crystal & system & theory & electron mobility from full matrix elements, along the best axis [cm²/(V s)] & electron mobility in the basal plane, where the crystal is tetragonal, trigonal or hexagonal [cm²/(V s)] & electron mobility along c, where the crystal is tetragonal, trigonal or hexagonal [cm²/(V s)] & weighted electron mobility, the mobility times the density-of-states mass to the power 3/2 [cm²/(V s)] & momentum relaxation time of electrons [fs] & size of the Seebeck coefficient with 10¹⁸ electrons per cm³, by that model [μV/K] \\
\hline
chalcopyrite CuBS$_{2}$ & carriers: electrons & PBEsol, with HSE06's band energies & 940 & 940 & 530 & 230 & 200 & 340 \\